## PbCsSb (space group Imm2), temperature: 600, doping: 20
r²SCAN results
ratio of the best axis's power factor to that of a mix of grains, with holes: 2.99